Within r2SCAN-L, PtCoSi4 (P4/mmm) is found to have a theoretical band gap of 0.00 eV. Within r2SCAN, Al7Co2Y3 (R-3m) is found to have a net moment of 0.20 μB/atom.